Calculated properties

amorphous HfAl2O5, C on O's site, mean over sites, Fermi level at the valence band's top, against graphite and O2 molecules
functional: r²SCAN
remark: the same calculation in HSE06 failed its lab check; a learned potential made the glass
formation energy (charge +2): 4.53 eV
formation energy (charge +1): 6.39 eV
formation energy (charge 0): 8.62 eV
formation energy (charge -1): 11.24 eV
formation energy (charge -2): 14.17 eV

La2O3 glass, La-site Zr, average over sites, Fermi level at the valence band maximum, chemical potentials set to ω-phase zirconium and double hexagonal close-packed lanthanum
functional: r²SCAN
remark: the same calculation in HSE06 failed its lab check; a learned potential made the glass
formation energy (charge +1): -2.77 eV
formation energy (charge 0): 0.67 eV
formation energy (charge -1): 4.11 eV

InGaZnO4 glass, interstitial F, site-averaged, EF at the VBM, chemical potential referenced to molecular F2
functional: HSE
remark: this method failed its lab check; a learned potential made the glass
formation energy (charge -1): 0.31 eV

ZrO2 glass, Zr-site Ag, site-averaged, EF at VBM, referenced to fcc Ag and ω-Zr
functional: r²SCAN
remark: the same calculation in HSE06 failed its lab check; a learned potential made the glass
formation energy (charge 0): 12.44 eV
formation energy (charge -1): 12.76 eV
formation energy (charge -2): 14.08 eV
formation energy (charge -3): 15.83 eV

Al2MgO4 glass, Mg-site Rh, site-mean value, Fermi energy at the valence band edge, chemical potentials from face-centered cubic rhodium and hexagonal close-packed magnesium
functional: r²SCAN
remark: the same calculation in HSE06 failed its lab check; a learned potential made the glass
formation energy (charge +2): 4.14 eV
formation energy (charge +1): 4.25 eV
formation energy (charge 0): 6.00 eV
formation energy (charge -1): 8.93 eV

Ta2O5 glass, O-site F, site-averaged, electron reservoir at the VBM and atomic reservoirs of F2 and O2 molecules
functional: HSE
remark: this method failed its lab check; a learned potential made the glass; the carrier often lies away from the defect
formation energy (charge -1): 5.11 eV

Zr2Al2O7 glass, Al-site P, site average, Fermi energy at the valence band edge, referenced to orthorhombic black P and face-centred cubic Al
functional: r²SCAN
remark: the same calculation in HSE06 failed its lab check; a learned potential made the glass
formation energy (charge +2): -0.75 eV
formation energy (charge +1): 2.62 eV
formation energy (charge 0): 4.78 eV
formation energy (charge -1): 8.39 eV

bixbyite Y2O3, neutral vacant O site, charge state 0
functional: CCSD(T) embedded in RPA+
remark: this method missed its lab check
formation energy (against half a free O2 molecule): 7.26 eV

In2O3 glass, interstitial C, site-averaged, EF at VBM, referenced to graphite
functional: r²SCAN
remark: the same calculation in HSE06 failed its lab check; a learned potential made the glass; only 2 of 5 sites gave a value
formation energy (charge +2): -1.02 eV